{"formula": "SrGdAgSe2S", "sg": "Cmcm", "xc": "r²SCAN+rVV10", "electric field gradient (EFG) V_zz at gadolinium nuclei [×10²¹ V/m²]": 4.46, "EFG asymmetry parameter η at the Gd site": 0.31, "abs(C_Q) for Gd [MHz]": 137, "frequency of the uppermost Gd NQR line [MHz]": 69.6, "electric field gradient (EFG) V_zz at selenium nuclei [×10²¹ V/m²]": 10.7, "EFG asymmetry parameter η at the Se site": 0.03}
{"formula": "ReWNb3", "sg": "Cmcm, no. 63", "xc": "r2SCAN", "hyperbolic bandwidth [eV]": 0.00, "average interband contribution to Im(ε) in the 800–2500 nm range": 43}
{"formula": "Cs2NpO6", "sg": "Immm, no. 71", "xc": "r²SCAN shifted to the HSE06 gap", "calculated absorption threshold measured from the band-gap energy [eV]": 0.01, "direct absorption onset at α = 10 μm⁻¹ [eV]": 3.90, "optical absorption coefficient for vertical transitions at a wavelength of 589 nm [per μm]": 0.00, "η_max of an ideal 0.5 μm thick solar cell (direct transitions only) [%]": 3.0}
{"formula": "Ga5Rh2Ba", "sg": "Immm, no. 71", "xc": "r2SCAN", "real part of the dielectric function at 633 nm": -5.8, "imaginary part of the dielectric constant at a wavelength of 633 nm": 15}
{"formula": "CuAu-type In0.5Ga0.5As", "case": "(001) facet", "xc": "r2SCAN", "surface energy σ [J/m2]": 0.8}
{"formula": "Mn2NbZr", "sg": "I4_1/amd, no. 141", "case": "spins alternating (110) planes", "xc": "r2SCAN", "magnetization M [μB per atom]": 0.0}
{"formula": "Cr2Ru3Al", "sg": "P-3m1", "case": "double counting: fixed, bands: r2scan, kelvin: 600", "xc": "r²SCAN+DMFT at 600 K with a fixed double counting", "percentage of magnetic-ion-derived states at the poorer edge of the DMFT gap E_g, reported as 0 if E_g is zero or set by a wide band [%]": 0.00}
{"formula": "Mg2Al", "sg": "Cmcm", "xc": "r2SCAN", "shortest Mg–Al bond length [Å]": 3.00, "nearest-neighbour Mg–Mg distance [Å]": 3.02}
{"formula": "Ga2CaP2", "sg": "P6_3/mmc, no. 194", "xc": "r2SCAN", "electron Fröhlich parameter α_e": 0.434, "electron polaron binding energy [meV]": 18, "electron polaron effective mass [m_0]": 0.37, "hole Fröhlich coupling constant": 0.278, "hole polaron stabilization energy [meV]": 12, "m_pol (holes) [m_0]": 0.19}
{"formula": "RhBaTeO6", "sg": "P312, no. 149", "xc": "r²SCAN and HSE06", "remark": "signs depend on the cell's orientation", "piezoelectric tensor component e14 [C m⁻²]": -0.03, "piezoelectric tensor component e22 [C m⁻²]": -0.21}
{"formula": "GeSeS", "sg": "P2_1/c, no. 14", "xc": "HSE06", "calculated band gap [eV]": 2.7}
{"formula": "Ag2CoMnCl6", "sg": "R3", "xc": "r²SCAN+U", "saturation magnetic polarisation J_s [T]": 0.11}
{"formula": "Ag2SeO4", "sg": "Fddd", "xc": "r²SCAN+SOC", "remark": "The undoped crystal's own electrons and holes change the coefficient by 10 μV/K or more up to 10¹⁸ per cm³ at 600 K and up to 10¹⁹ at 900 K, and the second set's often at heavier doping and lower temperature too. Those values, of which some even have their sign reversed, hang on the gap, and on giving electrons and holes the same relaxation time. r2SCAN usually makes a gap too narrow. HSE06 gives these bands a gap of 2.16 eV", "undoped Seebeck coefficient at 600 K in the density-of-states scattering model [μV K⁻¹]": -690, "undoped Seebeck coefficient at 900 K in the density-of-states scattering model [μV K⁻¹]": -448}
{"formula": "TiCuPSe5", "sg": "P-1, no. 2", "case": "Al_Ti, site 2i at 0.23 0.5 0.5", "xc": "r²SCAN+rVV10 with HSE06 band edges", "remark": "further charges may be stable", "number of unpaired spins in charge state 0": 1, "number of unpaired spins in charge state -1": 0.00}
{"formula": "KTP-type NaTiO5P", "xc": "r²SCAN shifted to the HSE06 gap", "long-wavelength index of refraction": 1.77, "high-frequency relative permittivity": 3.12, "index of refraction n for 589 nm light": 1.80, "Δn(λ → ∞)": 0.064, "Δn(589 nm)": 0.074, "Abbe number": 28}
{"formula": "wurtzite MgTe", "xc": "PET-MAD-S 1.6+D3(BJ) (machine-learned potential)", "lowest ω_opt(Γ) (< 0 if imaginary) [cm-1]": 39.87}
{"formula": "ZnIr3La2Ge4", "sg": "P-4m2, no. 115", "xc": "r2SCAN", "hyperbolic bandwidth [eV]": 0.00, "average interband contribution to Im(ε) in the 800–2500 nm range": 38}
{"formula": "MgBaS2O8", "sg": "R-3, no. 148", "xc": "HSE06", "average electron effective mass [m_0]": 0.49}
{"formula": "Gd11Y5O24", "sg": "C2", "xc": "r2SCAN", "ΔE_f [eV/atom]": -3.8}
{"formula": "SnGaF5", "sg": "C2/c, no. 15", "xc": "r2SCAN", "calculated minimum direct energy gap [eV]": 4.24, "calculated band gap including spin-orbit coupling [eV]": 4.21}
{"formula": "wurtzite GaN", "sg": "P6_3mc, no. 186", "case": "Va_Ga–Mg_Ga", "xc": "HSE06", "remark": "Mg_Ga–v_Ga(+2) can rearrange into a lower defect; the host may rearrange around Mg_Ga–v_Ga(+2); Mg_Ga–v_Ga can rearrange into a lower defect; shallow levels aren't counted", "highest stable charge state [e]": 2}
{"formula": "HfPd2Ge", "sg": "Cmcm, no. 63", "xc": "r2SCAN", "n(Pd 4d) per atom summed over filled states": 9.2, "occupied Pd 4d band center relative to the Fermi level [eV]": -3.89, "n(Hf 5d) per atom summed over filled states": 2.9, "occupied Hf 5d band center relative to the Fermi level [eV]": -2.84, "n(Ge 4s) per atom summed over filled states": 1.4, "occupied Ge 4s band center relative to the Fermi level [eV]": -9.63}
{"formula": "largely disordered AlCd deposited on a-HfO2", "xc": "r²SCAN with HSE06 band edges", "remark": "a learned potential made the glass; doubtful", "p-type Schottky barrier height [eV]": 4.444}
{"formula": "BaPb14Ti16SnO48", "sg": "Pmm2", "xc": "r2SCAN", "bulk modulus B [GPa]": 72}